Q: What does r2SCAN shifted to the HSE06 gap give for monoclinic Ce(AsO4)Br [C2/m, #12]?
A: The long-wavelength limit of the optical refractive index n_∞ is 2.30, the high-frequency dielectric constant is 5.27, the refractive index at 589 nm is 2.42, the birefringence in the long-wavelength limit is 0.454, the refractive-index anisotropy at 589 nm is 0.475 and the direct-transition absorption onset at α = 1 × 10⁴ cm⁻¹ is 1.63 eV.